Simulation summary

r2SCAN gives MgInSn₂ in Cmcm a N(E_F) of 0.42 per eV per atom.
r2SCAN predicts that Hf₃Pd₂Si₃ in Cmcm has a N(E_F) of 0.34 per eV per atom.